Simulation summary

compound	symmetry	case	functional	magnetic-ion share of the DMFT DOS at the gap edge where that share is smaller (0 if gapless or if a wide band sets the gap) [%]	electronic heat capacity coefficient by DMFT [mJ/(mol K²)]
monoclinic Zr₅NbC₆	C2/m, monoclinic	-	r²SCAN+DMFT at 600 K with a fixed double counting	0.00	5.56
Gd2CoAl4Sn2	I4/mmm	-	r²SCAN+DMFT at 600 K with a fixed double counting	0.00	4.32
tetragonal ZrTi₂Ge	P4₂/n, tetragonal	double counting: fixed, bands: pbesol, kelvin: 600	PBEsol+DMFT at 600 K with a fixed double counting	0.00	14.56
orthorhombic NiIrO₄	Cmmm, orthorhombic	-	PBEsol+DMFT at 600 K	0.00	33.0
rhombohedral Ti₆CrFe₅N₂	R3̄m, rhombohedral	double counting: fixed, bands: pbesol, kelvin: 600	PBEsol+DMFT at 600 K with a fixed double counting	0.00	102
tetragonal MgTi₄Co₅	P4/mmm, tetragonal	-	PBEsol+DMFT at 600 K with a fixed double counting	0.00	42.2
Fe5Al8	I-43m	double counting: fixed, bands: r2scan, kelvin: 600	r²SCAN+DMFT at 600 K with a fixed double counting	0.00	162
Ti4Ta2C5	C2/m	-	r²SCAN+DMFT at 600 K with a fixed double counting	0.00	8.4
cubic V₆AsP	F4₁32, cubic	double counting: fixed, bands: pbesol, kelvin: 600	PBEsol+DMFT at 600 K with a fixed double counting	0.00	10.4
tetragonal HfV₂C	P4/nmm, tetragonal	double counting: fixed, bands: pbesol, kelvin: 600	PBEsol+DMFT at 600 K with a fixed double counting	0.00	12
tetragonal ScTaC₂	I4₁/amd, tetragonal	-	PBEsol+DMFT at 600 K with a fixed double counting	0.00	1.424
V4AlSn	Cmmm	-	r²SCAN+DMFT at 600 K with a fixed double counting	0.00	12.18